DFT results

r²SCAN gives La2ZnPtO6 [P21/c] an average static dielectric constant of 20.3, a mean polar optical phonon energy of 51 meV and an average phonon energy ⟨ħω⟩ of 38 meV.

r²SCAN gives SiN₂ [Pa3̄] an average static dielectric constant of 10.6, a mean polar optical phonon energy of 112 meV and an average phonon energy ⟨ħω⟩ of 83 meV.

r²SCAN gives Ba₅SrO₆ [C2/m] an average static dielectric constant of 50.6, a mean polar optical phonon energy of 50 meV and an average phonon energy ⟨ħω⟩ of 21 meV.

r²SCAN predicts that MgCd3Te4 [I-42m] has an average static dielectric constant of 9.5, a mean polar optical phonon energy of 22 meV and an average phonon energy ⟨ħω⟩ of 14 meV.